First-principles data

compound; space group; system; theory; result
YSc2InN4; I-4m2; -; DFT-PBEsol; softest optical mode frequency at q = 0 (negative if unstable) 138.7 cm^-1
LiNbO2; P6_3/mmc; at 16 GPa; DFT-PBEsol; "softest optical mode frequency at q = 0 (negative if unstable) 94.67 cm^-1; average lattice thermal conductivity at 300 K 49.68 W/(m K); lattice contribution to the thermal conductivity normal to the c axis at 300 K 68.19 W/(m K); lattice contribution to the c-axis thermal conductivity at 300 K 12.65 W/(m K); κl,avg (300 K, no isotope scattering) 50.58 W/(m K)"